{"formula": "tetragonal Ge1 Pt1 Ti1", "sg": "P42/mmc", "xc": "DFT-r2SCAN", "cell volume (Z = 2) [Å³]": 107.9}